DFT results

1. trigonal NiCuSnBi in P3m1: DFT (PBE) cell volume V (4 atoms) 78.82 Å³, volume per atom 19.70 Å³
2. rhombohedral InGaSeTe in R3m: DFT-LDA cell volume V (hexagonal axes) 342.1 Å³, number of atoms in the cell 12
3. tetragonal VTiCN in P4/mmm: PET-OMAD-S (machine-learned potential) cell volume V (Z = 1) 36.40 Å³, volume per atom 9.100 Å³
4. cubic V₆SnSi in Pm-3: HISS cell volume V (8 atoms) 108.7 Å³
5. monoclinic silver nickelate (AgNiO₂) in C2/c: r2SCAN meta-GGA cell volume V (Z = 4) 182.3 Å³
6. rhombohedral Hf₂WGa₃ in R-3m: DFT (PBEsol) cell volume V (hexagonal axes, 18 atoms) 301.9 Å³, volume per atom 16.77 Å³
7. trigonal CdB₂O₃F₂ in P31m: r2SCAN+D4 cell volume V (8 atoms) 73.20 Å³
8. trigonal In₂Mg₂O₅ in P-3m1: rev-vdW-DF2 cell volume V (9 atoms) 108.0 Å³